Computed values

Pt3RhLa2As4 in P-4m2; DFT-r2SCAN; worst-axis ρ0λ 45.6 ×10⁻¹⁶ Ω m²
Ba2PtAuIn4 in Amm2; DFT-r2SCAN; Fermi-level DOS projected onto Ba 5d orbitals (per eV per Ba atom) 0.53; Fermi-level DOS projected onto Pt 5d orbitals (per eV per Pt atom) 0.25; Fermi-level DOS projected onto Au 5d orbitals (per eV per Au atom) 0.086; Fermi-level DOS projected onto In 5s orbitals (per eV per In atom) 0.072; Fermi-level DOS projected onto In 5p orbitals (per eV per In atom) 0.53
L12 Ni3Co; DFT-r2SCAN; ΔEf 0.02 eV per atom
AlAu2La2 in C2/m; DFT-r2SCAN; n(Al 3p) per atom summed over filled states 2.3; occupied Al 3p band centre relative to EF -2.55 eV
Y4SrTe6 in Cmcm; r2SCAN+rVV10; cell volume per atom 31.9 Å³ per atom
CuLaAs2 in P4/nmm; DFT-r2SCAN; nearest-neighbour bond length d(Cu–As) 2.49 Å; minimum As–As interatomic distance 2.84 Å; nearest-neighbour bond length d(La–As) 3.10 Å
SbGa3N3As in P3m1; DFT-PBEsol; calculated energy band gap 0.00 eV
L12 Pt3Ni; r2SCAN + spin-orbit coupling; orbital magnetic moment of nickel with spins along the a axis -0.013 μB
Y2Sb3 in P4/nmm, no spin; r2SCAN+rVV10; ΔEf -1.01 eV per atom
barium uranate in Pbcm; r2SCAN shifted to the HSE06 gap; refractive index extrapolated to infinite wavelength 2.02; optical dielectric constant 4.08; index of refraction n for 589 nm light 2.07; double refraction at long wavelengths 0.054; Δn at 589 nm 0.042; Abbe no. 29
ZnAu5Mg in P4/mmm; DFT-r2SCAN; worst-axis ρ0λ 11.8 ×10⁻¹⁶ Ω m²
Dy(IO3)3 in P21/c; DFT-r2SCAN; cell volume per atom 15.3 Å³ per atom
SnPdAs2 in C2/m; DFT-r2SCAN; absorption cross section per unit volume of a small sphere in water from 400 to 700 nm 12 μm²/μm³; absorption cross section per unit volume of a small sphere in water from 700 to 1350 nm 4.2 μm²/μm³
Co3Ni2O8 in P-1; r2SCAN+U; bulk modulus divided by modulus of rigidity 1.86; speed of longitudinal sound waves 7.12 km s⁻¹; transverse acoustic velocity 3.98 km s⁻¹; mean sound velocity vm 4.43 km s⁻¹; Debye temperature (ΘD) 625 K; glass limit of κ_lat 1.9 W/mK
K5OBr2Cl in Immm; r2SCAN+rVV10; E above hull 44 meV/atom; atomisation energy per atom 3.06 eV per atom; ρ_calc 2.42 g/cm³
chalcopyrite copper gallium telluride in I-42d, (101)-oriented surface, Cu-terminated, with Te beneath, from the bulk band edges; r2SCAN+rVV10; surface IP 4.74 eV